DFT results

## FeBAs2O6 in C2/c, absolute temperature 300 K
r²SCAN+U+rVV10 results
median speed (heat carriers along the best direction): 2.0 km/s
median lifetime (heat carriers along the best direction): 5.2 ps

## Pb3SnO6 in R-3, at 3 GPa
PET-OMat-S (machine-learned potential) results
remark: without LO-TO splitting
top optical phonon: 632 cm-1